First-principles data

La₂PdCu₃As₄ (P4̄m2, No. 115) | HISS | D(E) averaged from about 0.4 eV below to about 0.4 eV above E_F 0.223 states/eV per atom
TaSi5C6 (P3m1) | GGA-PBEsol | D(E) averaged from about 0.4 eV below to about 0.4 eV above E_F 0.214 states/eV per atom
BaGa₃Al₄ (P4/mmm, No. 123), Ge_Ga (8-fold site), on 1 of 24 sublattice sites | GGA-PBEsol | D(E) averaged from about 0.4 eV below to about 0.4 eV above E_F 0.242 states/eV per atom
EuNiGe₃ (I4mm, No. 107), neutral Xeᵢ, 25 atoms/cell | optPBE-vdW | D(E) averaged from about 0.4 eV below to about 0.4 eV above E_F 0.924 states/eV per atom | electron spin polarization in an energy window around E_F 61.48 % | total magnetic moment per cell 33.52 μB | largest atomic spin magnetic moment 6.501 μB
NbCo₅ (Cmmm, No. 65) | GGA-PBEsol | D(E) averaged from about 0.4 eV below to about 0.4 eV above E_F 1.148 states/eV per atom | electron spin polarization in an energy window around E_F -33.27 % | maximum zone-centre vibrational frequency of the computational cell 280.1 cm⁻¹ | largest atomic spin magnetic moment 1.247 μB
Mg₂YCu₉ (C2/m, No. 12), neutral V_Mg, 36 atoms/cell | HSE | D(E) averaged from about 0.4 eV below to about 0.4 eV above E_F 0.324 states/eV per atom
SrCa₃Ru₂Ga₂ (Cm, No. 8) | r²SCAN+SOC | D(E) averaged from about 0.4 eV below to about 0.4 eV above E_F 0.639 states/eV per atom
La₅Ag₂Sn (I4/mcm, No. 140) | GGA-PBEsol | D(E) averaged from about 0.4 eV below to about 0.4 eV above E_F 1.336 states/eV per atom
PdCuSn₄ (Fmmm, No. 69), neutral Pd_Cu, 24 atoms/cell | GGA-PBEsol | D(E) averaged from about 0.4 eV below to about 0.4 eV above E_F 0.418 states/eV per atom
Cu₂VS₄ (P4̄2m, No. 111) | r²SCAN | D(E) averaged from about 0.4 eV below to about 0.4 eV above E_F 0.624 states/eV per atom
SrMgPdSi₂ (F222, No. 22) | WC | D(E) averaged from about 0.4 eV below to about 0.4 eV above E_F 0.353 states/eV per atom
ordered PtGe₀.₅Sn₀.₅ (Fdd2, No. 43) | HSE12 | D(E) averaged from about 0.4 eV below to about 0.4 eV above E_F 0.298 states/eV per atom
Ti₂AlC MAX phase (P6₃/mmc, No. 194), vanadium at the Al position, on 1 of 8 sublattice sites | mTASK | D(E) averaged from about 0.4 eV below to about 0.4 eV above E_F 0.414 states/eV per atom | electron spin polarization in an energy window around E_F 0.49 % | total magnetic moment per cell 3.47 μB | largest atomic spin magnetic moment 2.737 μB
niobium diselenide (NbSe₂) (Cm, No. 8) | r²SCAN | D(E) averaged from about 0.4 eV below to about 0.4 eV above E_F 0.710 states/eV per atom
TaWMo₃ (I4mm, No. 107), Nb_W, on 1 of 5 sublattice sites | MS0 | D(E) averaged from about 0.4 eV below to about 0.4 eV above E_F 0.420 states/eV per atom
HfTi3CN2 (P1), -2.4% uniaxial strain along [100], other dimensions held | HSE | D(E) averaged from about 0.4 eV below to about 0.4 eV above E_F 0.243 states/eV per atom | energy relative to the unstrained structure 9.043 meV/atom | tension-positive uniaxial stress -10.76 GPa
HfZr₁₂Zn₃ (P4/mmm, No. 123), neutral Cᵢ, 32 atoms/cell | HISS | D(E) averaged from about 0.4 eV below to about 0.4 eV above E_F 0.714 states/eV per atom
Ga₃Al₅N₇P (P3m1, No. 156) | TM | D(E) averaged from about 0.4 eV below to about 0.4 eV above E_F 0.062 states/eV per atom
Hf3TaS7Se (P3m1), Br substituting for S (site 4 of 7), 1 in 28 | optB88-vdW (remark: doubtful: the average over energy may be far from the value at the Fermi level itself, and can even change the other way) | D(E) averaged from about 0.4 eV below to about 0.4 eV above E_F 0.172 states/eV per atom
Mo₃Zn (Pm3̄n, No. 223), Cd_Zn, on 1 of 8 sublattice sites | r²SCAN+SOC | D(E) averaged from about 0.4 eV below to about 0.4 eV above E_F 0.657 states/eV per atom
La₄Pt₃Ni (Pmm2, No. 25), Au_Ni, on 1 of 4 sublattice sites | GGA-PBEsol (remark: doubtful: the average over energy may be far from the value at the Fermi level itself, and can even change the other way) | D(E) averaged from about 0.4 eV below to about 0.4 eV above E_F 0.744 states/eV per atom
Ti3NbAl8 (Cm) | HSE | D(E) averaged from about 0.4 eV below to about 0.4 eV above E_F 0.297 states/eV per atom
La₂Ir₃ZnGe₄ (C222, No. 21), neutral V_Ir (5-fold site), 30 atoms/cell | r²SCAN+SOC | D(E) averaged from about 0.4 eV below to about 0.4 eV above E_F 0.504 states/eV per atom
W₂GeP (Cmm2, No. 35) | r²SCAN | D(E) averaged from about 0.4 eV below to about 0.4 eV above E_F 0.333 states/eV per atom